When glassy Si19.4B9.5Zn9.1O62 is calculated with r2SCAN+rVV10 (remark: a learned potential made the glass; the cells have voids), the specific heat capacity in the harmonic approximation at 500 K is 0.876 J g⁻¹ K⁻¹ and the specific heat capacity in the harmonic approximation at 600 K is 0.932 J g⁻¹ K⁻¹.

When the β-ZnP2 (001) surface [P21/c, #14] (outermost layer ZnP, subsurface ZnP and P, from the bulk band edges) is calculated with HSE06 hybrid DFT, the surface IP is 5.06 eV.